Calculated properties

Compound	Space group	System	Theory	WF [eV]
SrNiGe3	I4mm	(100) surface, 8.7 Å film	DFT-PBEsol	3.89
MnCoAl₂	P4/mmm, no. 123	(110) surface	DFT (r2SCAN)	4.72
CuAl	Pm-3m	(221) surface	DFT (r2SCAN)	4.46
Ba₂BiSb₂	Immm, no. 71	(101) surface, terminated by Ba over 2 Sb	r2SCAN+rVV10	2.43
Sc₄HfNi₅	P4/mmm, no. 123	(101) surface, 9.2 Å thick film	DFT (r2SCAN)	3.70
USeTe	Pnma, no. 62	(110) surface, 3.7 Å thick film	DFT (LDA)	4.86
Bi₂NiO₆	P4₂/mnm, no. 136	(001) surface, terminated by BiO₂ over BiO₂	DFT (r2SCAN)	5.91
SrMg₂Si₂	I4/mmm, no. 139	(102) surface	DFT (r2SCAN)	3.12
NbNiB	Cmcm	(111) surface, no spin	DFT (r2SCAN)	4.51
Sr2SnSb2	P4/mbm	(100) surface, 8.2 Å film	DFT (LDA)	2.99
RbTl₂Sn₂	I4/mmm, no. 139	(103) surface	r2SCAN+rVV10	3.69
ZrMn₄Al	F-43m, no. 216	(100) surface, terminated by half a plane of Al over 2 Mn	DFT (r2SCAN)	4.21
AgAu5Ga	P4/mmm	(112) surface	DFT (r2SCAN)	4.94
Ir₆Al₂B	-	film with its surfaces parallel to the (111) planes, film thickness ~9 Å, plane indexed on the ordered lattice, Cd replacing the outermost Al atoms	HSEsol	5.29
C15b Laves phase CaMgNi₄	-	(110) surface, terminated by 2 Ni over CaMgNi₂	DFT (r2SCAN)	3.93
Zr₂CoSi₂	C2/m, no. 12	(010) surface, 7.7 Å thick film	DFT (r2SCAN)	4.19